Calculated properties

Sc2GeSe (space group R-3m) / AM05 / cell volume (hexagonal axes, Z = 3): 241.3 Å³
Nb4Co3RuAl2 (space group C2) / PET-OMat-S (machine-learned potential) / cell volume: 301.3 Å³ / number of formula units Z: 2
MnNiTe2 (space group R-3m) / optB88-vdW (remark: doubtful) / cell volume (hexagonal axes): 253.1 Å³ / number of formula units Z: 3
CaRuGe (space group P4/nmm) / PBEsol / cell volume (Z = 2): 121.2 Å³
Ba2IrO4 (space group I4/mmm) / rev-vdW-DF2 / cell volume (14 atoms): 219.7 Å³
corundum-type Cr2O3 / rigid-ion Morse (force field) / cell volume (hexagonal axes): 294.6 Å³ / number of atoms in the cell: 30
HfTaCr (space group Imma) / r2SCAN / cell volume: 214.2 Å³ / number of atoms in the cell: 12
Ag2Cu3O6 (space group C2/m) / r2SCAN / cell volume: 262.5 Å³ / number of formula units Z: 2
SrFe2As2 (space group I4/mmm) / MACE-MPA-0 (machine-learned potential) / cell volume: 180.2 Å³ / number of atoms in the cell: 10
ScTa3Zr2 (space group P-62m) / r²SCAN+SOC / cell volume (Z = 1): 122.8 Å³
SrPtZn2Ga (space group Imm2) / LDA / cell volume (Z = 2): 188.5 Å³
NdIrPt2Be2 (space group P6/mmm) / r²SCAN+rVV10 / cell volume: 269.3 Å³ / number of atoms in the cell: 18